AuBa8O2 in #12 by r²SCAN+rVV10 (remark: metallic, and in good metals electrons carry most of the heat) => B/G ratio 2.13, longitudinal elastic wave velocity (vl) 2.03 km/s, vt 1.09 km/s, average sound velocity 1.22 km/s, ΘD 98 K, minimum lattice thermal conductivity κ_min 0.17 W/mK
PrAsO4 in I41/a by r2SCAN => B/G ratio 2.38, longitudinal elastic wave velocity (vl) 6.17 km/s, vt 3.20 km/s, average sound velocity 3.58 km/s, ΘD 454 K, minimum lattice thermal conductivity κ_min 1.3 W/mK
Sn2Au4CaSr in #166 by r2SCAN (remark: metallic, and in good metals electrons carry most of the heat) => B/G ratio 3.78, longitudinal elastic wave velocity (vl) 2.53 km/s, vt 1.12 km/s, average sound velocity 1.26 km/s, ΘD 132 K, minimum lattice thermal conductivity κ_min 0.33 W/mK
GaIr2Mn4Si in #115 by r2SCAN (remark: metallic, and in good metals electrons carry most of the heat) => B/G ratio 1.97, longitudinal elastic wave velocity (vl) 5.06 km/s, vt 2.78 km/s, average sound velocity 3.10 km/s, ΘD 389 K, minimum lattice thermal conductivity κ_min 1.0 W/mK
Ho3ScO6 in R-3 by r2SCAN => B/G ratio 2.31, longitudinal elastic wave velocity (vl) 5.83 km/s, vt 3.05 km/s, average sound velocity 3.41 km/s, ΘD 423 K, minimum lattice thermal conductivity κ_min 1.2 W/mK
Cr3Ca2O8 in #2 by r²SCAN+U => B/G ratio 2.42, longitudinal elastic wave velocity (vl) 7.44 km/s, vt 3.84 km/s, average sound velocity 4.30 km/s, ΘD 564 K, minimum lattice thermal conductivity κ_min 1.6 W/mK
Ga4Pd4Y3 in #71 by r2SCAN (remark: metallic, and in good metals electrons carry most of the heat) => B/G ratio 5.12, longitudinal elastic wave velocity (vl) 4.19 km/s, vt 1.65 km/s, average sound velocity 1.87 km/s, ΘD 209 K, minimum lattice thermal conductivity κ_min 0.59 W/mK
GdPd2Ga in Pnma by r2SCAN (remark: metallic, and in good metals electrons carry most of the heat) => B/G ratio 3.35, longitudinal elastic wave velocity (vl) 4.04 km/s, vt 1.86 km/s, average sound velocity 2.10 km/s, ΘD 237 K, minimum lattice thermal conductivity κ_min 0.62 W/mK
Co3FeP4 in #6 by r2SCAN (remark: metallic, and in good metals electrons carry most of the heat) => B/G ratio 1.66, longitudinal elastic wave velocity (vl) 7.58 km/s, vt 4.38 km/s, average sound velocity 4.86 km/s, ΘD 647 K, minimum lattice thermal conductivity κ_min 1.8 W/mK
NbIr2 in I41/amd by r2SCAN (remark: metallic, and in good metals electrons carry most of the heat) => B/G ratio 2.10, longitudinal elastic wave velocity (vl) 5.40 km/s, vt 2.91 km/s, average sound velocity 3.25 km/s, ΘD 390 K, minimum lattice thermal conductivity κ_min 1.0 W/mK
LaMg5P4 in P-3m1 by r2SCAN (remark: metallic, and in good metals electrons carry most of the heat) => B/G ratio 1.88, longitudinal elastic wave velocity (vl) 6.21 km/s, vt 3.46 km/s, average sound velocity 3.86 km/s, ΘD 417 K, minimum lattice thermal conductivity κ_min 0.96 W/mK
Sm(NO3)3·6H2O in #2 by r²SCAN+rVV10 => B/G ratio 3.19, longitudinal elastic wave velocity (vl) 3.51 km/s, vt 1.65 km/s, average sound velocity 1.86 km/s, ΘD 262 K, minimum lattice thermal conductivity κ_min 0.85 W/mK
Zn3Mg2SeS4 in #119 by r2SCAN => B/G ratio 2.52, longitudinal elastic wave velocity (vl) 5.42 km/s, vt 2.76 km/s, average sound velocity 3.09 km/s, ΘD 332 K, minimum lattice thermal conductivity κ_min 0.79 W/mK
Cs2PSe5 in P-1 by r²SCAN+rVV10 => B/G ratio 1.99, longitudinal elastic wave velocity (vl) 2.37 km/s, vt 1.30 km/s, average sound velocity 1.45 km/s, ΘD 133 K, minimum lattice thermal conductivity κ_min 0.26 W/mK
V2O3F in #63 by r²SCAN+U => B/G ratio 2.34, longitudinal elastic wave velocity (vl) 7.18 km/s, vt 3.75 km/s, average sound velocity 4.19 km/s, ΘD 565 K, minimum lattice thermal conductivity κ_min 1.7 W/mK
AlAu5Cu2 in #55 by r2SCAN (remark: metallic, and in good metals electrons carry most of the heat) => B/G ratio 4.79, longitudinal elastic wave velocity (vl) 3.59 km/s, vt 1.45 km/s, average sound velocity 1.64 km/s, ΘD 195 K, minimum lattice thermal conductivity κ_min 0.58 W/mK
CoTi10Sb5 in #97 by r2SCAN (remark: metallic, and in good metals electrons carry most of the heat) => B/G ratio 1.87, longitudinal elastic wave velocity (vl) 5.67 km/s, vt 3.17 km/s, average sound velocity 3.53 km/s, ΘD 402 K, minimum lattice thermal conductivity κ_min 0.98 W/mK
TaAlO4 in #65 by r2SCAN => B/G ratio 1.78, longitudinal elastic wave velocity (vl) 7.55 km/s, vt 4.28 km/s, average sound velocity 4.76 km/s, ΘD 651 K, minimum lattice thermal conductivity κ_min 1.9 W/mK
Al4Au3Y2Si2 in #65 by r2SCAN (remark: metallic, and in good metals electrons carry most of the heat) => B/G ratio 2.23, longitudinal elastic wave velocity (vl) 4.94 km/s, vt 2.62 km/s, average sound velocity 2.93 km/s, ΘD 326 K, minimum lattice thermal conductivity κ_min 0.79 W/mK
PtCaGe2 in #63 by r2SCAN => B/G ratio 2.50, longitudinal elastic wave velocity (vl) 4.33 km/s, vt 2.21 km/s, average sound velocity 2.48 km/s, ΘD 274 K, minimum lattice thermal conductivity κ_min 0.67 W/mK
stillwellite-type BaBPO5 by r2SCAN => B/G ratio 1.91, longitudinal elastic wave velocity (vl) 6.01 km/s, vt 3.34 km/s, average sound velocity 3.72 km/s, ΘD 473 K, minimum lattice thermal conductivity κ_min 1.3 W/mK
Cr2BiTlO8 in #147 by r2SCAN => B/G ratio 1.26, longitudinal elastic wave velocity (vl) 2.41 km/s, vt 1.49 km/s, average sound velocity 1.65 km/s, ΘD 190 K, minimum lattice thermal conductivity κ_min 0.45 W/mK
TlAuSb in #33 by r²SCAN+rVV10 (remark: metallic, and in good metals electrons carry most of the heat) => B/G ratio 3.36, longitudinal elastic wave velocity (vl) 2.80 km/s, vt 1.29 km/s, average sound velocity 1.46 km/s, ΘD 146 K, minimum lattice thermal conductivity κ_min 0.34 W/mK
Ga4AgPd in #70 by r2SCAN (remark: metallic, and in good metals electrons carry most of the heat) => B/G ratio 3.50, longitudinal elastic wave velocity (vl) 3.54 km/s, vt 1.61 km/s, average sound velocity 1.82 km/s, ΘD 207 K, minimum lattice thermal conductivity κ_min 0.55 W/mK
Mg4Ga5Al2 in P2/m by r2SCAN (remark: metallic, and in good metals electrons carry most of the heat) => B/G ratio 2.82, longitudinal elastic wave velocity (vl) 4.60 km/s, vt 2.26 km/s, average sound velocity 2.53 km/s, ΘD 286 K, minimum lattice thermal conductivity κ_min 0.73 W/mK
Ti6SiBi2 in #189 by r2SCAN (remark: metallic, and in good metals electrons carry most of the heat) => B/G ratio 2.01, longitudinal elastic wave velocity (vl) 4.96 km/s, vt 2.71 km/s, average sound velocity 3.03 km/s, ΘD 340 K, minimum lattice thermal conductivity κ_min 0.82 W/mK
CuRhBa3 in #11 by r2SCAN (remark: metallic, and in good metals electrons carry most of the heat) => B/G ratio 1.90, longitudinal elastic wave velocity (vl) 2.35 km/s, vt 1.31 km/s, average sound velocity 1.46 km/s, ΘD 130 K, minimum lattice thermal conductivity κ_min 0.25 W/mK
AuPd6Cr in #123 by r2SCAN (remark: metallic, and in good metals electrons carry most of the heat) => B/G ratio 3.30, longitudinal elastic wave velocity (vl) 4.46 km/s, vt 2.07 km/s, average sound velocity 2.33 km/s, ΘD 281 K, minimum lattice thermal conductivity κ_min 0.78 W/mK
Pt3Ag2O8 in #12 by r2SCAN (remark: metallic, and in good metals electrons carry most of the heat) => B/G ratio 3.47, longitudinal elastic wave velocity (vl) 4.11 km/s, vt 1.87 km/s, average sound velocity 2.11 km/s, ΘD 267 K, minimum lattice thermal conductivity κ_min 0.79 W/mK
Au2PtMgO4 in #10 by r2SCAN => B/G ratio 3.18, longitudinal elastic wave velocity (vl) 4.46 km/s, vt 2.10 km/s, average sound velocity 2.36 km/s, ΘD 301 K, minimum lattice thermal conductivity κ_min 0.88 W/mK
Nb2InO6 in #12 by r2SCAN (remark: metallic, and in good metals electrons carry most of the heat) => B/G ratio 1.68, longitudinal elastic wave velocity (vl) 5.34 km/s, vt 3.08 km/s, average sound velocity 3.42 km/s, ΘD 427 K, minimum lattice thermal conductivity κ_min 1.1 W/mK
AlLaTe2 in #6 by r²SCAN+rVV10 => B/G ratio 1.53, longitudinal elastic wave velocity (vl) 4.07 km/s, vt 2.41 km/s, average sound velocity 2.66 km/s, ΘD 257 K, minimum lattice thermal conductivity κ_min 0.52 W/mK